Ag2CdGeTeSe3 (#8), N_{Te} by HSE → (0/1-) defect level above the top of the valence band 0.03 eV, (0/1-) defect level below the bottom of the conduction band 0.66 eV
Na2LuMoO4(PO4) (#73), Nb_{Mo} by HSE → (2+/1+) defect level above the top of the valence band 1.43 eV, (2+/1+) defect level below the bottom of the conduction band 4.28 eV, (1+/1-) defect level above the top of the valence band 1.75 eV, (1+/1-) defect level below the bottom of the conduction band 3.96 eV
t-ZrO2, Pd_{i} by r2SCAN with HSE06 band edges (remark: further charges may be stable) → (4+/2+) defect level above the top of the valence band 2.11 eV, (4+/2+) defect level below the bottom of the conduction band 3.60 eV, (2+/1+) defect level above the top of the valence band 2.98 eV, (2+/1+) defect level below the bottom of the conduction band 2.72 eV, (1+/0) defect level above the top of the valence band 3.22 eV, (1+/0) defect level below the bottom of the conduction band 2.48 eV
pyrochlore La2Hf2O7 (Fd-3m), O vacancy, site 48f at 0.42 0.12 0.12 by HSE → (2+/1+) defect level above the top of the valence band 3.74 eV, (2+/1+) defect level below the bottom of the conduction band 2.24 eV, (1+/0) defect level above the top of the valence band 4.42 eV, (1+/0) defect level below the bottom of the conduction band 1.56 eV
Na3DyCl6 (#14), Dy_{Na}, on the 4e position, fractional coordinates 0.21, 0.09, 0.74 by r2SCAN+rVV10 with HSE06 band edges (remark: 4f levels left out) → (2+/1+) defect level above the top of the valence band 4.91 eV, (2+/1+) defect level below the bottom of the conduction band 1.86 eV, (1+/0) defect level above the top of the valence band 5.44 eV, (1+/0) defect level below the bottom of the conduction band 1.32 eV, (0/1-) defect level above the top of the valence band 6.19 eV, (0/1-) defect level below the bottom of the conduction band 0.58 eV
β-GaS, As_{S} by HSE → (0/1-) defect level above the top of the valence band 0.59 eV, (0/1-) defect level below the bottom of the conduction band 1.75 eV
BeAs2 (C2/c), Si on As's site, site 8f at 0.24 0.31 0.25 by r2SCAN with HSE06 band edges → (0/1-) defect level above the top of the valence band 0.03 eV, (0/1-) defect level below the bottom of the conduction band 0.98 eV
Sr4Hf3SnO12 (#2), Al_{Hf}, site 1a: 0 0 0 by r2SCAN with HSE06 band edges (remark: further charges may be stable) → (0/1-) defect level above the top of the valence band 1.12 eV, (0/1-) defect level below the bottom of the conduction band 4.81 eV